DFT results

ZrTi3O8 [Pm] by r2SCAN → unit cell volume 145.3 Å³, number of formula units Z 1, volume per atom 12.10 Å³
SiBCNH3Cl5 [P21/m] by r²SCAN+rVV10 → unit cell volume 422.2 Å³, number of formula units Z 2, volume per atom 17.59 Å³
B3 MgSe by WC → unit cell volume (Z = 4) 209.6 Å³
Rb2PdSe2 [Immm] by r²SCAN+rVV10 → unit cell volume 288.3 Å³, number of formula units Z 2
orthorhombic LiFePO$_4$ [Pnma, orthorhombic] by HSE06 → unit cell volume (28 atoms) 291.2 Å³, volume per atom 10.40 Å³
monoclinic BaCaAu$_2$As$_2$ [C2/m, monoclinic] by r2SCAN → unit cell volume 297.1 Å³, number of formula units Z 2
rhombohedral La$_3$InS$_6$ [R3, rhombohedral] by SevenNet-0 (machine-learned potential) → unit cell volume (hexagonal axes) 834.1 Å³, number of formula units Z 3
trigonal Sc$_{24}$Mg$_8$B$_{32}$F$_3$ [P3m1, trigonal] by r2SCAN → unit cell volume 876.4 Å³, number of formula units Z 1
Co2IrSn [F-43m] by r2SCAN → unit cell volume 227.2 Å³, number of atoms in the cell 16, volume per atom 14.20 Å³
α-ZrNI [Pmmn, orthorhombic] by r²SCAN+D4 → unit cell volume (6 atoms) 147.8 Å³
Ti2Pt9Sn [P4/mmm] by PBEsol → unit cell volume 183.0 Å³, number of atoms in the cell 12, volume per atom 15.25 Å³
orthorhombic In$_5$AlSb$_2$As$_4$ [Pmm2, orthorhombic] by SevenNet-l3i5 (machine-learned potential) → unit cell volume 368.8 Å³, number of formula units Z 1, volume per atom 30.73 Å³
Ba3SrPb4 [Cm] by PBE → unit cell volume 659.8 Å³, number of formula units Z 2, volume per atom 41.24 Å³
T2-MgAl$_2$C$_2$ by r²SCANh → unit cell volume 56.65 Å³, number of atoms in the cell 5
orthorhombic Hf$_3$Co$_6$B$_3$Si$_2$Ge [Fmm2, orthorhombic] by HISS → unit cell volume (60 atoms) 687.4 Å³, volume per atom 11.46 Å³
monoclinic ScTa$_5$C$_5$ [C2/m, monoclinic] by r2SCAN → unit cell volume 265.1 Å³, number of formula units Z 2, volume per atom 12.05 Å³
orthorhombic VMo [Cmmm, orthorhombic] by OFR2 → unit cell volume (Z = 2) 56.95 Å³
tetragonal ZrAlAs [P4/nmm, tetragonal] by r2SCAN → unit cell volume (Z = 2) 113.4 Å³, volume per atom 18.90 Å³
rhombohedral Cs$_2$Sc$_7$CCl$_{18}$ [R$\bar{3}$, rhombohedral] by r²SCAN+rVV10 → unit cell volume (hexagonal axes, 84 atoms) 2030 Å³
Ag4Al [C2/m] by LDA → unit cell volume 158.4 Å³, number of formula units Z 2
triclinic CuMnF$_5$ [P$\bar{1}$, triclinic] by r2SCAN → unit cell volume (Z = 2) 174.4 Å³
monoclinic In$_5$P$_3$Sb$_2$ [Cm, monoclinic] by PBEsol → unit cell volume 575.5 Å³, number of atoms in the cell 20
Heusler TaRu$_2$Al [Fm$\bar{3}$m, cubic] by r²SCAN+rVV10 → unit cell volume (16 atoms) 231.6 Å³
Te [Im-3m] by PBE → unit cell volume 57.10 Å³, number of atoms in the cell 2, volume per atom 28.55 Å³
tetragonal SrRuO(O$_2$)$_2$ [P4/mcc, tetragonal] by r²SCAN+U → unit cell volume 170.1 Å³, number of atoms in the cell 14
tetragonal Hf$_4$AlPb [I422, tetragonal] by optB88-vdW → unit cell volume (Z = 2) 260.1 Å³
wurtz-stannite MgCu$_2$SiSe$_4$ by vdW-DF3-opt1 → unit cell volume (16 atoms) 348.2 Å³
hexagonal V$_{12}$N$_{13}$ [P$\bar{6}$m2, hexagonal] by r2SCAN → unit cell volume 212.2 Å³, number of atoms in the cell 25
monoclinic AuAgPd$_2$In$_2$ [Cm, monoclinic] by BEEF-vdW → unit cell volume (12 atoms) 223.1 Å³
CaMgO2 [P4/nmm] by PBEsol → unit cell volume (8 atoms) 101.2 Å³
RbSr3AsI4 [P21/m] by r2SCAN → unit cell volume (18 atoms) 794.3 Å³
trigonal HfZrSn$_3$S$_5$Se$_5$ [P3m1, trigonal] by PET-OMat-S+D3(BJ) (machine-learned potential) → unit cell volume 357.2 Å³, number of formula units Z 1